Computed values

## Ru(0001) on LaScO3(100) (orthorhombic perovskite structure)
r2SCAN+rVV10 results
spacing: 1.62 Å